Calculated properties

r2SCAN meta-GGA predicts that BaPdPtSn (R3m, no. 160) has an imaginary part of the interband dielectric function at 3 eV of 5.5 and an imaginary part of the interband dielectric function at 5 eV of 4.3.

r2SCAN meta-GGA gives Y4SiAsSe2 (P2/m) an imaginary part of the interband dielectric function at 0.5 eV of 1.2, an imaginary part of the interband dielectric function at 0.75 eV of 0.44, an imaginary part of the interband dielectric function at 1 eV of 0.97, an imaginary part of the interband dielectric function at 1.25 eV of 2.5, an imaginary part of the interband dielectric function at 1.5 eV of 5.5 and an imaginary part of the interband dielectric function at 2 eV of 7.8.